At the r²SCAN level, Cu2 Ge1 Mg2 [C2/c] shows a mean Bader charge (Mg) of 1.58 e, a mean Bader charge (Cu) of -0.88 e and a mean Bader charge (Ge) of -1.39 e.
According to r²SCAN, C1 Cr1 Mo1 [P21/c] has a mean Bader charge (Mo) of 0.77 e, a mean Bader charge (Cr) of 0.88 e and a mean Bader charge (C) of -1.65 e.